Computed values

| Crystal | Space group | Functional | Result | experimental value |
|---|---|---|---|---|
| IrNi₂AgO₆ | #146 | r2SCAN+U | energy above hull 86 meV/atom; states at Fermi level 0.34 per eV per atom; unenhanced Sommerfeld coefficient 8.1 mJ/(mol K²); density 7.86 g/cm³; formation energy with spin-orbit coupling -0.831 eV/atom | - |
| Rh₃Sr₂Ge₅ | #72 | DFT-r2SCAN | energy above hull 48 meV/atom; cohesive energy 4.61 eV/atom; states at Fermi level 0.43 per eV per atom; unenhanced Sommerfeld coefficient 10.1 mJ/(mol K²); density 7.44 g/cm³ | - |
| SrZrP2 | R3m | DFT-r2SCAN | energy above hull 85 meV/atom; cohesive energy 4.91 eV/atom; states at Fermi level 0.12 per eV per atom; unenhanced Sommerfeld coefficient 1.12 mJ/(mol K²); density 4.27 g/cm³ | - |
| SrTaNbIr2 | I-4m2 | DFT-r2SCAN | energy above hull 0.0 meV/atom; cohesive energy 6.60 eV/atom; states at Fermi level 0.55 per eV per atom; unenhanced Sommerfeld coefficient 6.45 mJ/(mol K²); density 11.64 g/cm³; formation energy with spin-orbit coupling -0.521 eV/atom | - |
| Al₂CaSi₂ | #164 | DFT-r2SCAN | energy above hull 0.0 meV/atom; cohesive energy 4.08 eV/atom; states at Fermi level 0.09 per eV per atom; unenhanced Sommerfeld coefficient 1.05 mJ/(mol K²); density 2.37 g/cm³ | Sommerfeld coefficient = 0.52 mJ/(mol K²) (Al2CaSi2 type, relaxation calorimetry) |
| CePb₂Rb₃S₆ | #12 | r2SCAN+rVV10 | energy above hull 32 meV/atom; cohesive energy 3.92 eV/atom; states at Fermi level 0.55 per eV per atom; unenhanced Sommerfeld coefficient 15.6 mJ/(mol K²); density 4.82 g/cm³; formation energy with spin-orbit coupling -1.256 eV/atom | - |
| CuIrSr₆ | #12 | r2SCAN+rVV10 | energy above hull 60 meV/atom; cohesive energy 2.98 eV/atom; states at Fermi level 0.67 per eV per atom; unenhanced Sommerfeld coefficient 12.64 mJ/(mol K²); density 3.83 g/cm³; formation energy with spin-orbit coupling -0.040 eV/atom | - |
| Zn₅Ir₆Si | #71 | DFT-r2SCAN | energy above hull 4 meV/atom; cohesive energy 4.91 eV/atom; states at Fermi level 0.30 per eV per atom; unenhanced Sommerfeld coefficient 8.5 mJ/(mol K²); density 15.6 g/cm³; formation energy with spin-orbit coupling -0.320 eV/atom | - |